Simulation summary

r²SCAN predicts that Mn<sub>2</sub>Rh<sub>4</sub>GaGe (R-3m, No. 166) has a shear modulus μ of 97.6 GPa, a modulus of elasticity of 253 GPa, a Poisson's coefficient ν of 0.29, a theoretical density of 10.1 g/cm^3, a bulk modulus B of 205 GPa and a universal anisotropy index (5G_V/G<sub>R</sub> + K<sub>V</sub>/K<sub>R</sub> − 6) of 0.11. r²SCAN predicts that ZrAgGa<sub>2</sub> (P4/mmm, No. 123) has a shear modulus μ of 55.7 GPa, a modulus of elasticity of 143 GPa, a Poisson's coefficient ν of 0.29, a theoretical density of 8.03 g/cm^3, a bulk modulus B of 113 GPa and a universal anisotropy index (5G_V/G<sub>R</sub> + K<sub>V</sub>/K<sub>R</sub> − 6) of 0.25. r²SCAN gives ScCo<sub>6</sub>Si<sub>6</sub> (P6/mmm, No. 191) a shear modulus μ of 145 GPa, a modulus of elasticity of 353 GPa, a Poisson's coefficient ν of 0.22, a theoretical density of 6.20 g/cm^3, a bulk modulus B of 210 GPa and a universal anisotropy index (5G_V/G<sub>R</sub> + K<sub>V</sub>/K<sub>R</sub> − 6) of 0.23. r²SCAN gives Ba2NiH5 (I4mm) a shear modulus μ of 22 GPa and a modulus of elasticity of 57 GPa. r²SCAN predicts that Sc<sub>3</sub>Ni<sub>2</sub>RuGa<sub>3</sub> (P-62m, No. 189) has a shear modulus μ of 48.4 GPa, a modulus of elasticity of 129 GPa, a Poisson's coefficient ν of 0.33, a theoretical density of 6.60 g/cm^3, a bulk modulus B of 124 GPa and a universal anisotropy index (5G_V/G<sub>R</sub> + K<sub>V</sub>/K<sub>R</sub> − 6) of 0.13. r2SCAN+U predicts that SrFeTeO<sub>6</sub> (C2, No. 5) has a shear modulus μ of 44.9 GPa, a modulus of elasticity of 117 GPa, a Poisson's coefficient ν of 0.30, a theoretical density of 4.93 g/cm^3, a bulk modulus B of 92.1 GPa and a universal anisotropy index (5G_V/G<sub>R</sub> + K<sub>V</sub>/K<sub>R</sub> − 6) of 1.2. r2SCAN+rVV10 predicts that AlAsS<sub>4</sub> (I222, No. 23) has a shear modulus μ of 7.3 GPa, a modulus of elasticity of 19.0 GPa, a Poisson's coefficient ν of 0.30, a theoretical density of 2.49 g/cm^3, a bulk modulus B of 11.3 GPa and a universal anisotropy index (5G_V/G<sub>R</sub> + K<sub>V</sub>/K<sub>R</sub> − 6) of 25. r²SCAN gives LiAcBe<sub>2</sub>H<sub>8</sub> (P-3, No. 147) a shear modulus μ of 22.3 GPa, a modulus of elasticity of 50.6 GPa, a Poisson's coefficient ν of 0.14, a theoretical density of 3.44 g/cm^3, a bulk modulus B of 23.1 GPa and a universal anisotropy index (5G_V/G<sub>R</sub> + K<sub>V</sub>/K<sub>R</sub> − 6) of 0.65. r2SCAN+rVV10 gives PbSb2O6-type strontium metaantimonate a shear modulus μ of 52 GPa and a modulus of elasticity of 133 GPa. r2SCAN+rVV10 predicts that C<sub>12</sub>H<sub>12</sub>CaN<sub>2</sub>O<sub>8</sub> (P2<sub>1</sub>/c, No. 14) has a shear modulus μ of 10.6 GPa, a modulus of elasticity of 27.4 GPa, a Poisson's coefficient ν of 0.29, a theoretical density of 1.75 g/cm^3, a bulk modulus B of 20.2 GPa and a universal anisotropy index (5G_V/G<sub>R</sub> + K<sub>V</sub>/K<sub>R</sub> − 6) of 2.3. r2SCAN+rVV10 predicts that rubidium guanidinate (CH<sub>4</sub>N<sub>3</sub>Rb) (Pnma, No. 62) has a shear modulus μ of 13.6 GPa, a modulus of elasticity of 35.2 GPa, a Poisson's coefficient ν of 0.29, a theoretical density of 2.69 g/cm^3, a bulk modulus B of 28.3 GPa and a universal anisotropy index (5G_V/G<sub>R</sub> + K<sub>V</sub>/K<sub>R</sub> − 6) of 1.2. r²SCAN gives Mo<sub>2</sub>Ga<sub>4</sub>Al<sub>3</sub> (C2/m, No. 12) a shear modulus μ of 65.4 GPa, a modulus of elasticity of 170 GPa, a Poisson's coefficient ν of 0.30, a theoretical density of 6.82 g/cm^3, a bulk modulus B of 142 GPa and a universal anisotropy index (5G_V/G<sub>R</sub> + K<sub>V</sub>/K<sub>R</sub> − 6) of 0.49.